Computed values

According to r2SCAN with HSE06 band edges, a Sr antisite on the Zn site ($\mathrm{Sr_{Zn}}$) in SrZn$_{2}$(AsO$_{4}$)$_{2}$ (P2$_{1}$/c) (4e site (0.43, 0.07, 0.72)) (remark: further charges may be stable) has an emission width at 300 K (electron capture at charge +1) of 0.73 eV.
At the r2SCAN with HSE06 band edges level, Eu on Zn's site in ZnTaO3F (P-1) shows an emission width at 300 K (hole capture at charge 0) of 0.58 eV.
At the r2SCAN+rVV10 with HSE06 band edges level, As substituting for Si ($\mathrm{As_{Si}}$) in SiS$_{2}$ (P2$_{1}$/c) shows an emission width at 300 K (hole capture at charge -1) of 0.41 eV.
According to r2SCAN+rVV10 with HSE06 band edges, interstitial S in As2SeS2 (P21/c) has an emission width at 300 K (electron capture at charge +1) of 0.27 eV.
At the r2SCAN with HSE06 band edges level, Si on O's site in wurtzite ZnO (P63mc) (remark: further charges may be stable) shows an emission width at 300 K (hole capture at charge +2) of 0.52 eV.
According to r2SCAN with HSE06 band edges, Cl substituting for O ($\mathrm{Cl_{O}}$) in Sr$_{3}$Sc$_{2}$O$_{6}$ (I4/mmm) (4e site (0, 0, 0.3)) (remark: further charges may be stable) has an emission width at 300 K (hole capture at charge 0) of 0.62 eV.
According to r2SCAN+rVV10 with HSE06 band edges, vanadium substituting for In in AgCd$_{2}$InSe$_{4}$ (I$\bar{4}$2m) has an emission width at 300 K (electron capture at charge +1) of 0.26 eV.
At the r2SCAN+rVV10 with HSE06 band edges level, Cu on Mg's site in Rb2Mg5As4 (Cmcm) (site 8g at 0.14 0.37 0.25) (remark: further charges may be stable) shows an emission width at 300 K (electron capture at charge 0) of 0.27 eV.
According to HSE06 hybrid DFT, In substituting for C ($\mathrm{In_{C}}$) in 4H-SiC (Wyckoff position 2b at (1/3, 2/3, 0.44)) (remark: further charges may be stable) has an emission width at 300 K (hole capture at charge -1) of 0.41 eV.
According to r2SCAN with HSE06 band edges, Sb on Ge's site in Hf3GeO8 (I-42m) has an emission width at 300 K (hole capture at charge -1) of 0.71 eV.
At the r2SCAN with HSE06 band edges level, a Se antisite on the In site ($\mathrm{Se_{In}}$) in chalcopyrite CuInSe$_{2}$ (I$\bar{4}$2d) shows an emission width at 300 K (hole capture at charge 0) of 0.18 eV.
According to r2SCAN with HSE06 band edges, vanadium substituting for Ta in Sr$_{4}$Ta$_{2}$O$_{9}$ (P6$_{3}$/m) (remark: further charges may be stable) has an emission width at 300 K (hole capture at charge -1) of 0.69 eV.
At the r2SCAN with HSE06 band edges level, vanadium substituting for Zn in Ca$_{3}$Cu$_{2}$Zn$_{2}$As$_{4}$ (P$\bar{3}$m1) shows an emission width at 300 K (hole capture at charge -1) of 0.25 eV.
At the r2SCAN with HSE06 band edges level, Cl substituting for O ($\mathrm{Cl_{O}}$) in SbO(AsO$_{4}$) (P2$_{1}$2$_{1}$2$_{1}$) (4a site at (0.05, 0.5, 0.97)) shows an emission width at 300 K (hole capture at charge -1) of 0.62 eV.
According to r2SCAN with HSE06 band edges, Mg substituting for Cu ($\mathrm{Mg_{Cu}}$) in CuNb$_{3}$O$_{8}$ (P2$_{1}$/c) (remark: further charges may be stable) has an emission width at 300 K (hole capture at charge 0) of 0.39 eV.
According to r2SCAN+rVV10 with HSE06 band edges, a Mg vacancy ($\mathrm{V_{Mg}}$) in CaAl2Si2-type BaMg$_{2}$As$_{2}$ has an emission width at 300 K (electron capture at charge -1) of 0.29 eV.
According to r2SCAN with HSE06 band edges, Si substituting for B ($\mathrm{Si_{B}}$) in high-temperature Y(BH$_{4}$)$_{3}$ has an emission width at 300 K (hole capture at charge 0) of 1.05 eV.
According to DD-RSH-CAM, Cr at an interstitial site ($\mathrm{Cr_{i}}$) in cubic Dy$_{2}$O$_{3}$ (remark: further charges may be stable) has an emission width at 300 K (hole capture at charge +2) of 0.89 eV.
According to r2SCAN with HSE06 band edges, a N vacancy ($\mathrm{V_{N}}$) in alpha-GaN (remark: further charges may be stable) has an emission width at 300 K (electron capture at charge +3) of 0.53 eV.
At the r2SCAN+rVV10 with HSE06 band edges level, Sn substituting for Bi ($\mathrm{Sn_{Bi}}$) in BiInS$_{3}$ (Pnma) (remark: further charges may be stable) shows an emission width at 300 K (electron capture at charge 0) of 0.36 eV.
According to r2SCAN with HSE06 band edges, a Li vacancy ($\mathrm{V_{Li}}$) in Li$_{2}$O$_{2}$ (C2/m) (remark: further charges may be stable) has an emission width at 300 K (electron capture at charge 0) of 0.87 eV.
At the r2SCAN with HSE06 band edges level, a Si vacancy ($\mathrm{V_{Si}}$) in Ho$_{2}$Si$_{4}$CN$_{6}$ (P2$_{1}$/c) (4e site (0.18, 0.23, 0.66)) (remark: further charges may be stable) shows an emission width at 300 K (electron capture at charge -2) of 0.55 eV.
At the HSE06 hybrid DFT level, Ru at an interstitial site ($\mathrm{Ru_{i}}$) in alpha-AlF$_{3}$ (remark: further charges may be stable) shows an emission width at 300 K (hole capture at charge +1) of 0.95 eV.
At the r2SCAN with HSE06 band edges level, N substituting for As ($\mathrm{N_{As}}$) in TaRuAs (F$\bar{4}$3m) (remark: further charges may be stable) shows an emission width at 300 K (hole capture at charge -1) of 0.26 eV.